Calculated properties

MgTa3Ru4 intermetallic (I4/mmm) by r²SCAN -> ε_2 at 0.5 eV excluding the intraband (Drude) term 55, ε_2 at 0.75 eV excluding the intraband (Drude) term 30, ε_2 at 1 eV excluding the intraband (Drude) term 24, ε_2 at 1.25 eV excluding the intraband (Drude) term 21, ε_2 at 1.5 eV excluding the intraband (Drude) term 23, ε_2 at 2 eV excluding the intraband (Drude) term 26
MgScHf intermetallic (I4mm) by DFT-LDA -> formation energy from the elements -0.01 eV per atom
ordered MoAs0.5P0.5 (Imm2) by r²SCAN -> colour parameter L* 76, a* (CIELAB colour) 2, b* 0.00, colour coordinate C* (CIELAB) 2
C5H6N2S (C2/c) by HSE -> calculated energy gap 3.55 eV
GeSeS (P2_1/c), neutral Se vacancy, Se-rich regime by r²SCAN+rVV10 -> E_f 1.86 eV
BaAgAlSn2 (I-4m2) by r²SCAN -> EFG tensor eigenvalue V_zz for Al -1.47 ×10²¹ V/m², η_Q(Al) 0.00, Al NQCC (absolute value) 5.21 MHz, maximum aluminum nuclear quadrupole resonance (NQR) frequency 1.56 MHz, EFG tensor eigenvalue V_zz for Sn 11.4 ×10²¹ V/m², η_Q(Sn) 0.98
AgBF4 (Pnma) by r²SCAN -> bulk modulus 42 GPa
C4H9NO2S (P-1) by r²SCAN+rVV10 -> electron band mass 4.50 m0
Ba6PtAgAu (P-31c) by r²SCAN -> average partial charge on barium by Bader partitioning 0.89 e, average partial charge on platinum by Bader partitioning -1.98 e, average partial charge on silver by Bader partitioning -1.66 e, average partial charge on gold by Bader partitioning -1.70 e
L21 ZrCo2Ga, biaxially strained by +2% in the (001) plane by GGA-PBEsol -> magnetization M 0.24 μ_B/atom
K4AuBr2Cl (P2/m), lattice parameters set to Rb4AuBr2Cl values by HSE -> calculated energy gap 3.77 eV
La6RhPd5 (Immm) by r²SCAN -> optical reflectivity R at 450 nm 50 %, optical reflectivity R at 550 nm 54 %, optical reflectivity R at 633 nm 51 %, optical reflectivity R at 650 nm 50 %